Simulation summary

Q: What does DFT (PBE) give for CsFeO2 [Ima2]?
A: The conventional cell volume is 300.0 Å³, the number of formula units Z is 4 and the volume per atom is 18.75 Å³.

Q: What does DFT (LDA) give for gallium aluminum arsenide (GaAl₅As₆) [C222]?
A: The cell volume is 535.9 Å³ and the number of formula units Z is 2.